compound, space group, case, method, remark, result
LuMnO3, No. 185, -, r2SCAN, -, magnetization M 0.27 Bohr magnetons per atom
KNiIO6, No. 149, -, r2SCAN, -, hole eff. mass (ab plane) 5.0 m0; hole effective mass along the c axis 29 m0
AgZnPO4, No. 4, "oxygen vacancy (V_O), 2a (0.23, 0.17, 0.68)", DD-RSH-CAM, further charges may be stable, charge-state transition level (2+/0) referenced to the VBM 3.07 eV; charge-state transition level (2+/0) under the CBM 3.11 eV
TlH2PO4, P21/c, "(001) surface, ending in O over H, O and Tl, from the bulk band edges", HSE06, -, surface electron affinity (EA) 2.48 eV
Th2Au, I4/mcm, -, r2SCAN, -, ΔHf -0.46 eV/atom
LuPSe4, No. 2, -, r²SCAN+rVV10, -, electric field gradient Vzz at Lu -7.96 ×10²¹ V/m²; EFG asymmetry parameter η at the Lu site 0.67; Lu quadrupolar coupling constant CQ (absolute value) 672 MHz; highest ν_NQR(Lu) 137 MHz; electric field gradient Vzz at P -1.45 ×10²¹ V/m²; EFG asymmetry parameter η at the P site 0.37
LaPdIn4, Cmcm, "neutral In vacancy, site 4c at 0 0.57 0.25, In-rich", r2SCAN, -, defect formation enthalpy ΔHf 1.06 eV
CsKRbLaI6, No. 146, -, SevenNet-0 (machine-learned potential), -, volume 58.0 A^3/atom
Au(001)/Ga2O3(0001) (corundum structure), -, -, r²SCAN+rVV10, this method failed a lab check: a work of adhesion's change between two substrates, "W_sep 1.02 J/m^2; effective work of adhesion min(W_sep, 2γ_metal) 1.02 J/m^2; contact angle 105 °"
KDyTe2, No. 166, -, r2SCAN, -, incompressibility 31 GPa
NbV14W, Cmmm, -, r2SCAN, -, electric field gradient Vzz at Nb -2.79 ×10²¹ V/m²; EFG asymmetry parameter η at the Nb site 0.15; Nb quadrupolar coupling constant CQ (absolute value) 21.6 MHz; highest ν_NQR(Nb) 3.58 MHz; electric field gradient Vzz at W 2.83 ×10²¹ V/m²; EFG asymmetry parameter η at the W site 0.35
C10H10Br4I2N2O2U, No. 2, -, r²SCAN+rVV10, -, per-atom electron population of the occupied U(5f) states 2.8; VBM-referenced center of mass of the occupied U 5f partial DOS -1.82 eV; per-atom electron population of the occupied C(2p) states 2.7; VBM-referenced center of mass of the occupied C 2p partial DOS -5.14 eV; per-atom electron population of the occupied O(2p) states 4.3; VBM-referenced center of mass of the occupied O 2p partial DOS -2.92 eV
V2MoNi, No. 123, at p = 3 GPa, v2-sregTM, doubtful, average vF 2.393 10⁵ m/s
Ti2InN0.75C0.25, No. 194, configurationally random alloy, r2SCAN, -, volume 14.5 A^3/atom
(110) HoIr surface, No. 221, -, r2SCAN, -, E_surf 1.60 J/m^2
Mg3AgSb3, No. 4, -, r²SCAN+rVV10, -, density ρ 4.77 g/cm3; E_compound − E_competing phases 112 meV atom⁻¹; cohesion energy 2.67 eV/atom
FeRu6Ga5, Cmmm, -, r2SCAN, -, per-atom electron population of the occupied Ga(4p) states 2.1; occupied Ga 4p band center relative to the Fermi level -3.94 eV
NbWFe4, F-43m, -, r2SCAN, -, volume 13.2 A^3/atom
ScSbSe3, No. 11, "scandium vacancy (V_Sc), in the growth limit that most favours this defect", r²SCAN+rVV10 with HSE06 band edges, further charges may be stable, ΔHf (EF = E_VBM + Eg/2) -0.76 eV
C22H24Se4, No. 2, -, DD-r²SCANH, -, calculated direct band gap 3.385 eV
ZrAgAu2, No. 59, -, r2SCAN, -, elastic stiffness C44 54.9 GPa; elastic stiffness C55 23.0 GPa; elastic stiffness C66 44.4 GPa
LiSr2AgP2, No. 187, -, r²SCAN+D4, -, volume 22.6 A^3/atom
CaCuAs, No. 194, terbium dopant on a calcium site (Tb_Ca), r²SCAN with HSE06 band edges, 4f levels left out, charge-state transition level (+/0) referenced to the VBM 0.40 eV; charge-state transition level (+/0) under the CBM 0.12 eV
La2W4SiGe3C2, I4mm, -, r2SCAN, -, lattice parameter along the a axis 6.001 Å; c-axis length 11.21 Å; density ρ 10.55 g/cm3; mean nearest-neighbour distance 2.354 Å; shortest bond length from Si to its first coordination sphere 2.500 Å; maximum first-shell bond length around silicon 2.574 Å
ordered Cs0.75Rb1.25S, No. 6, -, HSE06, -, calculated band-gap energy 2.92 eV
Ag2SnSe2Te, No. 36, -, HSE06, -, maximum first-shell bond length around silver 2.840 Å
Mn2Co2Ir2GaSi, P-4m2, -, r2SCAN, -, N(EF) including spin-orbit coupling 0.32 per eV per atom
fluorite PaO2, -, -, r2SCAN, "metallic, and in good metals electrons carry most of the heat", Wiedemann–Franz electronic thermal conductivity at room temperature 20 W/mK; K/μ 1.99; longitudinal speed of sound 5.81 km s⁻¹; shear-wave speed cs 3.19 km s⁻¹; mean sound velocity vm 3.56 km s⁻¹; Debye temperature 446 K; glass limit of κ_lat 1.2 W/mK
ZrFeIr, No. 74, -, r²SCAN + spin-orbit coupling, -, Fe orbital moment for magnetization along the a axis 0.100 μB
CuSn3As4, Pmn21, -, r²SCAN+rVV10, -, per-atom electron population of the occupied Cu(3d) states 9.7; occupied Cu 3d band center relative to the Fermi level -3.33 eV; per-atom electron population of the occupied Sn(5s) states 1.4; occupied Sn 5s band center relative to the Fermi level -8.37 eV; per-atom electron population of the occupied Sn(5p) states 2.2; per-atom electron population of the occupied As(4s) states 1.7
BaRuO5, No. 167, -, r2SCAN, -, wavenumber of the most intense infrared band 721 cm^-1; IR intensity of the most intense mode 1812 km/mol; IR intensity summed over all modes 4235 km/mol; highest polar LO phonon frequency 833 cm^-1
LiAuSe, No. 63, -, r2SCAN, -, ΔHf -0.71 eV/atom